Calculated properties

| compound | symmetry | method | remark | result |
|---|---|---|---|---|
| SiP | R-3m, rhombohedral | r²SCAN with spin–orbit coupling | The undoped crystal's own electrons and holes change the coefficient by 10 μV/K or more up to 10¹⁸ per cm³ at 600 K and up to 10¹⁹ at 900 K, and the second set's often at heavier doping and lower temperature too. Those values hang on the gap, and on giving electrons and holes the same relaxation time. r2SCAN usually makes a gap too narrow. HSE06 gives these bands a gap of 1.09 eV | S_undoped(600 K) with DOS scattering 399 uV/K; S_undoped(900 K) with DOS scattering 300 uV/K |
| AgMn2InS4 | I-42m, tetragonal | r2SCAN | - | largest local spin moment inside an integration sphere 4.15 μB; avg. spin splitting (VBM − 1 eV to VBM) 0.028 eV; mean spin-splitting energy over the first 1 eV of the unoccupied bands 0.004 eV; energy by which the best altermagnetic configuration is favored over the best non-altermagnetic one 6.2 meV per magnetic atom |
| RbMn2Ti2O7 | Imm2, orthorhombic | r²SCAN+U | - | volume per atom 13.1 Å3/atom |
| Bi3SbSe2Te4 | Pm, monoclinic | HSE06+D3 | - | calculated electronic band gap 0.57 eV |
| InWO4 | Cmmm, orthorhombic | HSE06 | - | formation energy per atom -1.84 eV/atom |
| La2(HPO3)3·2H2O | P-1, triclinic | r2SCAN | - | u_rms(La) along a at 298 K 0.099 angstrom; rms displacement u_rms of La along [010] at T = 298 K 0.093 angstrom; root mean square atomic displacement (La, ∥ c, 298 K) 0.091 angstrom; u_rms(H) along a at 298 K 0.183 angstrom; rms displacement u_rms of H along [010] at T = 298 K 0.216 angstrom; root mean square atomic displacement (H, ∥ c, 298 K) 0.225 angstrom |
| Pd6PH2 | P2221, orthorhombic | r2SCAN | - | volume per atom 12.4 Å3/atom |
| Ba3Ag2Ga4 | C2/m, monoclinic | r2SCAN | - | imaginary part of the interband dielectric function at 3 eV 7.6; imaginary part of the interband dielectric function at 5 eV 5.3 |
| Ca6TeSe5 | C2/m, monoclinic | r²SCAN+rVV10 | - | conduction-band density-of-states effective mass 1.0 m0; NC (300 K) 2.5e+19 cm^-3; splitting between the lowest and second-lowest conduction bands 0.61 eV; effective mass (holes) 0.73 m0; density-of-states mass md* for holes 0.97 m0; hole effective density of states (Nv) at 300 K 2.4e+19 cm^-3 |
| NaSrP | P-62m, hexagonal | r²SCAN and r²SCAN+rVV10 | - | low-frequency dielectric constant 15.3 |
| Ba4Sb2N | I4/mmm | r²SCAN+rVV10 | - | net magnetization 0.11 μB/atom |
| L21 HoCu2In | - | r2SCAN | 4f moments left out | net magnetization 0.00 μB/atom |